First-principles data

Task: estimate the PBE result for zinc-blende GaSb (F-43m).
Answer: unit cell volume 240.3 Å³, number of formula units Z 4 and volume per atom 30.03 Å³

Task: estimate the r²SCAN+rVV10 result for CoNi₂Zn₂P₂S₂ (No. 166).
Answer: unit-cell volume (hexagonal axes, 108 atoms) 1656 Å³ and volume per atom 15.33 Å³

Q: What does r2SCAN give for 1T-RhTe2 (P-3m1)?
A: The unit cell volume (3 atoms) is 74.16 Å³.

Q: What does r²SCAN+rVV10+SOC give for Zr₂IrPtSi₂ (No. 31)?
A: The cell volume V is 192.4 Å³ and the number of atoms in the cell is 12.

Q: What does HSE06 give for AuPd (P3m1)?
A: The cell volume V is 65.15 Å³, the number of formula units Z is 2 and the volume per atom is 16.29 Å³.

Task: estimate the rev-vdW-DF2 result for Li₄AgNI₂ (No. 71).
Answer: volume of the conventional unit cell 344.1 Å³, number of atoms in the cell 16 and volume per atom 21.51 Å³

Q: What does PBEsol give for MgAg₂SiOSe₃ (No. 8)?
A: The unit-cell volume (16 atoms) is 335.5 Å³.

Q: What does r2SCAN give for Lu₂Mo₃O₁₂ (No. 15)?
A: The cell volume V (Z = 4) is 877.2 Å³.